Computed values

formula; space group; system; method; result
Tl₄KI₅; No. 71; -; r2SCAN+rVV10; "hole mass along the b-axis 0.40 mₑ; a-axis hole mass m_h,a 0.54 mₑ; hole effective mass along c 2.0 mₑ"
InSe(0001) (P6₃/mmc)/orthorhombic InI(010) heterojunction; -; -; r2SCAN+rVV10 with HSE06 band edges; "hole barrier from InSe into InI -0.95 eV; electron barrier from InI into InSe -1.24 eV"
RuPbTeO₆; No. 149; -; DFT-PBEsol; softest optical mode frequency at q = 0 (negative if unstable) 79.77 cm^-1
Ba3ZnRu2O9; P-3m1; at 300 K; DFT-r2SCAN; "size of cubic forces relative to harmonic forces in per cent for classical thermal motion 16; percentage share of four-phonon interactions in the scattering of heat-conducting phonons 7; coherences' conductivity κ_C as a percentage of total lattice thermal conductivity 9"
NbLi₇O₆; No. 146; 300 K; DFT-r2SCAN; "κ_lat 3.8 W/m-K; κ_L (isotopically pure) 3.8 W/m-K; polycrystalline lattice thermal conductivity (100 nm grain size) 3.1 W/m-K; lattice thermal diffusivity 1.2 mm²/s; constant-volume heat capacity 3.24 MJ/(m³ K); heat-capacity-weighted anharmonic linewidth (% of frequency) 4.7"
AuV2O6; C2/c; -; DFT-HSE06; maximum magnitude of the atomic-sphere moment μ(Au) 0.44 Bohr magnetons
Y₂LaCa; No. 99; -; DFT-r2SCAN; "average Bader charge of Ca 0.93 e; average Bader charge of La -0.47 e"
Mg2ZrMnN4; P2/m; -; DFT-HSE06; net spin moment 0.38 μ_B/atom
Ce2O2Te; I4/mmm; -; r2SCAN shifted to the HSE06 gap; "n(E ⊥ c) at 589 nm 2.48; refractive index along the c axis at 589 nm 2.43"
Al₂MgLi₃; No. 141; -; r2SCAN+rVV10; calculated E_gap 0.00 eV
rhombohedral KPrS₂(101̄4) on a half-Heusler TaRuSb(100) substrate; -; -; r2SCAN+rVV10; "work of separation (WoS) 1.53 J/m^2; shortest interatomic distance across the interface 2.55 angstrom; interfacial dipole -1.33 eV"
FeBa₂TlO₅; No. 36; -; r2SCAN+U; CBM effective mass 0.49 mₑ
La₃KCs₂Te₅Se; No. 1; -; DFT-PBEsol; heat of formation -1.50 eV atom⁻¹
PdZr₂Hf₂; No. 12; -; DFT-r2SCAN; "unscreened intraband plasma energy 3.86 eV; lowest unscreened intraband plasma energy over electric-field directions 3.41 eV; lowest plasmon frequency 15.89 eV; −ε_1/ε_2 at 633 nm 0.30; solar absorptance of an opaque sample 37 %; luminous transmittance of a 10 nm thick film 25 %"
MoW₅; No. 65; (001) slab, outermost layer 3 W, subsurface W₂Mo; DFT-r2SCAN; work function Φ 4.87 eV
C₈H₁₂MnN₂O₄S; No. 26; -; r2SCAN+rVV10; "electron effective mass along c 1.7 mₑ; m_e* along b 5.8 mₑ"